HSE06 hybrid DFT predicts that F on Se's site in MgZnSe2 [R3m] (site 3a at 0 0 0.62) has a (+/-) charge transition level above the VBM of 2.58 eV and a (+/-) charge transition level below the CBM of 0.19 eV.

r2SCAN meta-GGA gives Be8Ni9Cr13Sn2O40 [P-1, triclinic] an enthalpy of formation of -2.12 eV atom⁻¹.